First-principles data

Mg2AsH (R-3m) was studied in GGA-PBEsol, where its volume of the unit cell (hexagonal axes, Z = 3) equals 186.1 Å³.
Cr1 Cu1 Mg1 Te3 (R3m) was studied in r²SCAN+rVV10, where its unit cell volume (hexagonal axes, 18 atoms) equals 437.4 Å³.
Within HSE, Al2 C3 Ta1 (P-3m1) is found to have a volume of the unit cell (Z = 1) of 61.33 Å³.
PtPdZnGa (P4mm) was studied in HSEsol, where its unit-cell volume (4 atoms) equals 56.01 Å³.
Within r²SCAN, Sr2Cu3Si (Pmm2) is found to have a cell volume of 135.2 Å³, a number of formula units Z of 1 and a volume per atom of 22.53 Å³.
γ-indium monoselenide was studied in vdW-DF2, where its unit-cell volume (hexagonal axes) equals 405.5 Å³ and its number of atoms in the cell equals 12.
Cs3RbBr2I2 (I4mm) was studied in PET-OMat-S (machine-learned potential), where its unit-cell volume equals 726.0 Å³ and its number of atoms in the cell equals 16.
Within SevenNet-l3i5 (machine-learned potential), Au2 Mn1 (I4/mmm) is found to have a unit cell volume of 102.3 Å³, a number of atoms in the cell of 6 and a volume per atom of 17.04 Å³.
Within GGA-PBEsol, Ru1 Sn1 (Pm-3m) is found to have a unit cell volume (2 atoms) of 32.69 Å³ and a volume per atom of 16.34 Å³.
Se3 Te1 Zr2 (P3m1) was studied in r²SCAN+D3(BJ), where its conventional cell volume equals 161.9 Å³ and its number of formula units Z equals 1.
Within r²SCAN, CaCu4Al (Cmmm) is found to have a cell volume (12 atoms) of 184.4 Å³ and a volume per atom of 15.37 Å³.
Al2AsBi (C222) was studied in revTPSS, where its conventional cell volume equals 650.2 Å³ and its number of atoms in the cell equals 24.